Calculated properties

1. Li9Hg in R-3m, No. 166: r2SCAN net moment m per formula unit 0.00 Bohr magnetons
2. Ag2CrCl6 in P-1, No. 2: r2SCAN+rVV10 (remark: the magnetic order is undecided) magnetic moment 0.00 μB per formula unit
3. Ge2N2ICl in Pc, No. 7: rev-vdW-DF2 magnetic moment per formula unit 0.00 μB
4. Y2NiSnO6 in P4/mmm: revTPSS (remark: another spin order may be lower) total spin moment 1.76 μB/formula unit
5. AlCrO3 in P21/m: r2SCAN+U+rVV10 magnetic moment 0.00 μB/formula unit
6. Tl3U3TcS8 in R-3m, No. 166: r2SCAN+rVV10 net magnetic moment 0.00 μB per formula unit
7. Pd4HgIn3 in Im-3m, No. 229: r2SCAN magnetic moment 0.00 μB/formula unit
8. Cd2SnP2Se in I-4m2, No. 119: r2SCAN magnetic moment 0.00 μB per formula unit
9. Li3ScAl2C3 in Imm2, No. 44: r2SCAN net magnetic moment 0.00 μB per formula unit
10. FeCu3 in P4/mmm: PBE (remark: other calculations of this phase find no net moment) total magnetic moment 2.69 μB per formula unit
11. Hg2SiSe4 in I-42m, No. 121: r2SCAN net moment 0.00 μB/formula unit
12. NbV2MoO6 in R3, No. 146: optB86b-vdW (remark: doubtful; another spin order may be lower) net moment 2.05 μB/formula unit